Formula & Symmetry & Case & Theory & Remark & Result & expt. \\
\hline
Lu2Zr2O7 & C2/m, No. 12 & - & r2SCAN meta-GGA & - & εs 11.0 & - \\
HfTa3Nb2C6 & P3m1 & - & MACE-MPA-0 (machine-learned potential) & without LO-TO splitting & highest phonon wavenumber at q = 0 (without LO–TO splitting) 687 1/cm & - \\
rock-salt RbF & Fm-3m & - & r2SCAN meta-GGA & - & ratio of bulk to shear moduli (K/G) 2.15; speed of sound (longitudinal) 3.56 km/s; transverse elastic wave velocity vt 1.91 km/s; mean sound velocity vm 2.13 km/s; Debye characteristic temperature 225 K; minimum lattice contribution to the thermal conductivity 0.52 W/m-K & longitudinal speed of sound = 3.416 km/s (rock salt, 295 K, Hill average of single-crystal constants, ultrasonic pulse), transverse speed of sound = 1.828 km/s (rock salt, 295 K, Hill average of single-crystal constants, ultrasonic pulse), Debye temperature = 228 K \\
Sc2S2Se & Immm, No. 71 & (100) face, slab thickness = 7.4 Å & GAM & - & conduction band minimum below the vacuum level 3.86 eV & - \\